Formula, Space group, Functional, Frequency of the highest polar LO mode [cm⁻¹]
Mg2 O7 Te2, "Cm, no. 8", r2SCAN, 854
Mg3MnTe4, P-4m2, r²SCAN+rVV10 and PBEsol+U, 291